formula  symmetry  functional  unit cell volume (16 atoms) [Å³]
RbTlTe2  I4/mcm  DFT (PBE)  630.4